Simulation summary

Rb₂CuTaS₄ [Fddd], positive charge carriers (holes) by HSE06+SOC → maximum power factor divided by relaxation time at 300 K 19 ×10¹⁰ W/(m K² s), maximum power factor divided by relaxation time at 600 K 34 ×10¹⁰ W/(m K² s), maximum power factor divided by relaxation time at 900 K 42 ×10¹⁰ W/(m K² s)
Ag₂InAlTe₄ [I4̄], positive charge carriers (holes) by r²SCAN+SOC (remark: The undoped crystal's own electrons and holes change the coefficient by 10 μV/K or more up to 10¹⁸ per cm³ at 900 K, and the second set's often at heavier doping and lower temperature too. Those values hang on the gap, and on giving electrons and holes the same relaxation time. r2SCAN usually makes a gap too narrow. HSE06 gives these bands a gap of 1.32 eV) → maximum power factor divided by relaxation time at 300 K 6.3 ×10¹⁰ W/(m K² s), maximum power factor divided by relaxation time at 600 K 19 ×10¹⁰ W/(m K² s), maximum power factor divided by relaxation time at 900 K 33 ×10¹⁰ W/(m K² s)
alpha-Si3N4 [P31c], electrons by HSE06+SOC → maximum power factor divided by relaxation time at 300 K 7.1 ×10¹⁰ W/(m K² s), maximum power factor divided by relaxation time at 600 K 21 ×10¹⁰ W/(m K² s), maximum power factor divided by relaxation time at 900 K 36 ×10¹⁰ W/(m K² s)
LiBa2GaS4 [P21/m], electrons by HSE06+SOC → maximum power factor divided by relaxation time at 300 K 3.1 ×10¹⁰ W/(m K² s), maximum power factor divided by relaxation time at 600 K 8.7 ×10¹⁰ W/(m K² s), maximum power factor divided by relaxation time at 900 K 16 ×10¹⁰ W/(m K² s)
BaAg2Se2 [P-3m1], holes by HSE06+SOC → maximum power factor divided by relaxation time at 300 K 8.2 ×10¹⁰ W/(m K² s), maximum power factor divided by relaxation time at 600 K 31 ×10¹⁰ W/(m K² s), maximum power factor divided by relaxation time at 900 K 59 ×10¹⁰ W/(m K² s)
Ti₂InC [P6₃/mmc], positive charge carriers (holes) by r²SCAN+SOC (remark: The undoped crystal's own electrons and holes change the coefficient by 10 μV/K or more up to 10²¹ per cm³ at 300 K, up to 10²¹ at 600 K and up to 10²¹ at 900 K, and the second set's often at heavier doping and lower temperature too. Those values hang on the overlap, and on giving electrons and holes the same relaxation time. r2SCAN can close a real gap. HSE06 gives these bands no gap) → maximum power factor divided by relaxation time at 300 K 1.4 ×10¹⁰ W/(m K² s), maximum power factor divided by relaxation time at 600 K 5.2 ×10¹⁰ W/(m K² s), maximum power factor divided by relaxation time at 900 K 12 ×10¹⁰ W/(m K² s)
clinopyroxene CaMgGe₂O₆, positive charge carriers (holes) by HSE06+SOC → maximum power factor divided by relaxation time at 300 K 11 ×10¹⁰ W/(m K² s), maximum power factor divided by relaxation time at 600 K 18 ×10¹⁰ W/(m K² s), maximum power factor divided by relaxation time at 900 K 20 ×10¹⁰ W/(m K² s)
AgCuAl₂Te₄ [I4̄2m], free carriers (electrons) by r²SCAN+SOC (remark: The undoped crystal's own electrons and holes change the coefficient by 10 μV/K or more up to 10¹⁸ per cm³ at 900 K, and the second set's often at heavier doping and lower temperature too. Those values hang on the gap, and on giving electrons and holes the same relaxation time. r2SCAN usually makes a gap too narrow. HSE06 gives these bands a gap of 1.30 eV) → max. power factor/τ (Seebeck magnitude ≥ 100 μV/K, T = 300 K) 5.2 ×10¹⁰ W/(m K² s), max. power factor/τ (Seebeck magnitude ≥ 100 μV/K, T = 600 K) 19 ×10¹⁰ W/(m K² s), max. power factor/τ (Seebeck magnitude ≥ 100 μV/K, T = 900 K) 55 ×10¹⁰ W/(m K² s)
K2PdS2 [Immm], holes by r²SCAN+SOC (remark: The undoped crystal's own electrons and holes change the coefficient by 10 μV/K or more up to 10¹⁸ per cm³ at 900 K, and the second set's often at heavier doping and lower temperature too. Those values hang on the gap, and on giving electrons and holes the same relaxation time. r2SCAN usually makes a gap too narrow. HSE06 gives these bands a gap of 2.24 eV) → maximum power factor divided by relaxation time at 300 K 32 ×10¹⁰ W/(m K² s), maximum power factor divided by relaxation time at 600 K 52 ×10¹⁰ W/(m K² s), maximum power factor divided by relaxation time at 900 K 61 ×10¹⁰ W/(m K² s)
NaBaP [P6̄2m], positive charge carriers (holes) by r²SCAN+SOC → maximum power factor divided by relaxation time at 300 K 4.1 ×10¹⁰ W/(m K² s), maximum power factor divided by relaxation time at 600 K 17 ×10¹⁰ W/(m K² s), maximum power factor divided by relaxation time at 900 K 32 ×10¹⁰ W/(m K² s)
terbium tantalate [P2/c], free carriers (electrons) by HSE06 → maximum power factor divided by relaxation time at 300 K 11 ×10¹⁰ W/(m K² s), maximum power factor divided by relaxation time at 600 K 24 ×10¹⁰ W/(m K² s), maximum power factor divided by relaxation time at 900 K 32 ×10¹⁰ W/(m K² s)
Ba₂BiSbS₅ [Cmc2₁], positive charge carriers (holes) by r²SCAN+SOC (remark: The undoped crystal's own electrons and holes change the coefficient by 10 μV/K or more up to 10²⁰ per cm³ at 300 K, up to 10²⁰ at 600 K and up to 10²⁰ at 900 K, and the second set's often at heavier doping and lower temperature too. Those values hang on the gap, and on giving electrons and holes the same relaxation time. r2SCAN can close a real gap. HSE06 gives these bands a gap of 0.22 eV) → maximum power factor divided by relaxation time at 300 K 5.8 ×10¹⁰ W/(m K² s), maximum power factor divided by relaxation time at 600 K 10 ×10¹⁰ W/(m K² s), maximum power factor divided by relaxation time at 900 K 13 ×10¹⁰ W/(m K² s)
Hg₃Te₂S [Cmc2₁], positive charge carriers (holes) by r²SCAN+SOC (remark: The undoped crystal's own electrons and holes change the coefficient by 10 μV/K or more up to 10¹⁹ per cm³ at 300 K, up to 10²⁰ at 600 K and up to 10²⁰ at 900 K, and the second set's often at heavier doping and lower temperature too. Those values, of which some even have their sign reversed, hang on the gap, and on giving electrons and holes the same relaxation time. r2SCAN usually makes a gap too narrow) → maximum power factor divided by relaxation time at 300 K 4.0 ×10¹⁰ W/(m K² s), maximum power factor divided by relaxation time at 600 K 11 ×10¹⁰ W/(m K² s), maximum power factor divided by relaxation time at 900 K 22 ×10¹⁰ W/(m K² s)
SrMg₂FeH₈ [P3̄m1], positive charge carriers (holes) by r²SCAN+SOC (remark: The holes are so heavy that they may hop rather than move in bands, which the calculation assumes) → maximum power factor divided by relaxation time at 300 K 15 ×10¹⁰ W/(m K² s), maximum power factor divided by relaxation time at 600 K 19 ×10¹⁰ W/(m K² s), maximum power factor divided by relaxation time at 900 K 20 ×10¹⁰ W/(m K² s)
AgNbS₃ [Cmcm], free carriers (electrons) by HSE06+SOC → maximum power factor divided by relaxation time at 300 K 3.1 ×10¹⁰ W/(m K² s), maximum power factor divided by relaxation time at 600 K 10 ×10¹⁰ W/(m K² s), maximum power factor divided by relaxation time at 900 K 20 ×10¹⁰ W/(m K² s)
K₂AgBi [Cmcm], positive charge carriers (holes) by HSE06+SOC → maximum power factor divided by relaxation time at 300 K 20 ×10¹⁰ W/(m K² s), maximum power factor divided by relaxation time at 600 K 36 ×10¹⁰ W/(m K² s), maximum power factor divided by relaxation time at 900 K 45 ×10¹⁰ W/(m K² s)